Computed values

- ZrIn2Al (I-4m2): DFT (r2SCAN) mean interband ε″ (800–2500 nm) 15
- Y3Pd3In2Sn (Amm2): DFT (r2SCAN) mean interband ε″ (800–2500 nm) 23
- Pd4Zn (Fdd2): DFT (r2SCAN) mean interband ε″ (800–2500 nm) 50
- La2Au3ZnSi4 (P-4m2): DFT (r2SCAN) mean interband ε″ (800–2500 nm) 35
- CuZn7 (P-6m2): DFT (r2SCAN) mean interband ε″ (800–2500 nm) 14
- Pd6AuSb2 (C2/m): DFT (r2SCAN) mean interband ε″ (800–2500 nm) 35
- HoAu2Si2 (I4/mmm): DFT (r2SCAN) mean interband ε″ (800–2500 nm) 24
- YZnSn2 (P4/nmm): DFT (r2SCAN) mean interband ε″ (800–2500 nm) 27
- MoRu3 (Imm2): DFT (r2SCAN) mean interband ε″ (800–2500 nm) 60
- Y2Ta2C3 (C2/m): DFT (r2SCAN) mean interband ε″ (800–2500 nm) 20
- TbIr4B4 (P42/n): DFT (r2SCAN) mean interband ε″ (800–2500 nm) 25
- BaCa2Cu2Ge2 (R-3m): DFT (r2SCAN) mean interband ε″ (800–2500 nm) 6.2